Simulation summary

Zr3GeO8 (I-42m), self-trapped electron by r2SCAN meta-GGA -> trapping energy 0.50 eV, level below conduction band 1.30 eV, distortion energy 0.80 eV, hopping barrier 0.28 eV
tetragonal La₄Si₂O₇S₃ (I4₁/amd, #141), hole self-trapping by r2SCAN meta-GGA -> trapping energy 0.75 eV, level above valence band 1.55 eV, distortion energy 0.80 eV
Lu2Si2O7 (C2/m), self-trapped electron by r2SCAN meta-GGA (remark: no self-trapped carrier was found) -> trapping energy 0.00 eV
rhombohedral ZnAlSbTe (R3m, #160), hole self-trapping by r²SCAN+rVV10 (remark: no self-trapped carrier was found) -> trapping energy 0.00 eV
triclinic RbH₂I₃O₉ (P1, #1), small electron polaron by r2SCAN meta-GGA -> trapping energy 1.38 eV, level below conduction band 3.58 eV, distortion energy 2.20 eV
triclinic AgZn₃GaS₅ (P1, #1), small electron polaron by r2SCAN meta-GGA (remark: no self-trapped carrier was found) -> trapping energy 0.00 eV
rhombohedral NaDySe₂ (R3̄m, #166), hole self-trapping by r²SCAN+rVV10 (remark: no self-trapped carrier was found) -> trapping energy 0.00 eV
hexagonal Ba₅Re₃O₁₅Cl (P6₃cm, #185), small electron polaron by r2SCAN meta-GGA -> trapping energy 0.84 eV, level below conduction band 1.72 eV, distortion energy 0.88 eV, hopping barrier 0.34 eV
MgSeO4 (Cmcm), self-trapped electron by r2SCAN meta-GGA -> trapping energy 0.80 eV, level below conduction band 2.91 eV, distortion energy 2.11 eV, hopping barrier 0.77 eV
rhombohedral In₆MoO₁₂ (R3̄, #148), small electron polaron by r2SCAN meta-GGA -> trapping energy 0.64 eV, level below conduction band 1.54 eV, distortion energy 0.90 eV
Pb2(SO4)F2 (C2/c), self-trapped electron by r2SCAN meta-GGA -> trapping energy 0.77 eV, level below conduction band 2.42 eV, distortion energy 1.65 eV
tetragonal La₄Si₂O₇Se₃ (I4₁/amd, #141), small electron polaron by r2SCAN meta-GGA (remark: no self-trapped carrier was found) -> trapping energy 0.00 eV
Ag2Mo2O7 (P-1), self-trapped hole by r2SCAN meta-GGA -> trapping energy 0.35 eV, level above valence band 0.90 eV, distortion energy 0.55 eV, hopping barrier 0.17 eV
SrCa5S6 (C2/m), self-trapped electron by r2SCAN meta-GGA (remark: no self-trapped carrier was found) -> trapping energy 0.00 eV
tetragonal ZnIn₂SnP₄ (I4̄2m, #121), small electron polaron by r2SCAN meta-GGA (remark: no self-trapped carrier was found) -> trapping energy 0.00 eV
Y6TeO12 (R-3), self-trapped hole by r2SCAN meta-GGA -> trapping energy 0.74 eV, level above valence band 1.99 eV, distortion energy 1.25 eV